Calculated properties

Q: What does DFT-PBEsol give for Sn2Ge9Pb (space group P3m1, No. 156)?
A: The unit-cell volume (12 atoms) is 314.5 Å³.

Q: What does r2SCAN+D4 give for C4H5N3O2 (space group P1, No. 1)?
A: The unit-cell volume is 130.6 Å³, the number of atoms in the cell is 14 and the volume per atom is 9.327 Å³.

Q: What does DFT-r2SCAN give for Pb3ZrHf2O9 (space group Cmmm, No. 65)?
A: The unit-cell volume (30 atoms) is 427.2 Å³.

Task: estimate the DFT-PBE result for wurtzite zinc monoselenide (space group P6_3mc, No. 186).
Answer: unit-cell volume 94.26 Å³ and number of formula units Z 2

Task: estimate the PET-MAD-S 1.6 (machine-learned potential) result for Sr5Ca (space group P4/mmm, No. 123) (remark: doubtful: it relaxed to a cell whose proportions differ from the given one's by over 8%).
Answer: unit-cell volume (Z = 1) 322.0 Å³

Task: estimate the SCAN result for CsCl-type ErAu.
Answer: unit-cell volume 42.92 Å³ and number of formula units Z 1

Q: What does DFT-r2SCAN give for Li16Nb2ON8 (space group R-3)?
A: The unit-cell volume (hexagonal axes) is 772.7 Å³ and the number of atoms in the cell is 81.

Q: What does DFT-r2SCAN give for Ac4CoCl5 (space group Immm, No. 71)?
A: The unit-cell volume (Z = 2) is 625.3 Å³ and the volume per atom is 31.27 Å³.

Q: What does PET-MAD-S 1.6+D3(BJ) (machine-learned potential) give for B1 sodium hydride?
A: The unit-cell volume (8 atoms) is 104.9 Å³.

Task: estimate the DFT-PBEsol result for AlBN2 (space group Pmc2_1, No. 26).
Answer: unit-cell volume 64.42 Å³ and number of atoms in the cell 8

Q: What does DFT-r2SCAN give for YbMgGa (space group Pnma, No. 62)?
A: The unit-cell volume (12 atoms) is 277.1 Å³ and the volume per atom is 23.09 Å³.

Q: What does rev-vdW-DF2 give for AlInSi2O6 (space group P312)?
A: The unit-cell volume is 129.3 Å³ and the number of atoms in the cell is 10.